crystal & symmetry & functional & result & measured \\
\hline
rhombohedral Ca4GeSi & R-3m & r2SCAN & rigidity modulus 27.1 GPa; Young's modulus (Y) 65.9 GPa; Poisson ratio (ν) 0.22; density 2.35 g/cc; inverse volume compressibility 38.6 GPa; universal anisotropy index (5G_V/GR + KV/KR − 6) 0.34 & - \\
rhombohedral AlSiSe & R-3m & r2SCAN+SOC & intrinsic electrical conductivity in the a direction divided by the relaxation time at 900 K 0.0013 ×10¹⁸ per Ω m s; relaxation-time-normalized electrical conductivity of the undoped crystal parallel to the c axis at 900 K 0.0028 ×10¹⁸ per Ω m s & - \\
beta-V2H & C2/m & N12 & formation energy per atom -0.13 eV atom⁻¹ & - \\
CaMnF6 & Fm-3m & r2SCAN+U & E above hull 12 meV per atom; density 2.62 g/cc & CaMnF6 (LiSbF6 type, R-3): density = 3.07 g/cm³ (powder, X-ray density) \\